DFT (r2SCAN) run on Ni3Ga (Pm-3m) finished: mean Bader charge (Ni) = -0.15 e, mean Bader charge (Ga) = 0.46 e
DFT (r2SCAN) run on LiTh₂(PO₄)₃ (Cc) finished: mean Bader charge (Li) = 0.93 e, mean Bader charge (Th) = 2.95 e, mean Bader charge (P) = 3.88 e, mean Bader charge (O) = -1.54 e
DFT (r2SCAN) run on Y₃PtSi₃ (Imm2) finished: mean Bader charge (Y) = 1.65 e, mean Bader charge (Pt) = -2.13 e, mean Bader charge (Si) = -0.94 e
r2SCAN+U+rVV10 run on FeWO₄Cl (P4/nmm) finished: mean Bader charge (Fe) = 1.96 e, mean Bader charge (W) = 3.08 e, mean Bader charge (O) = -1.10 e, mean Bader charge (Cl) = -0.64 e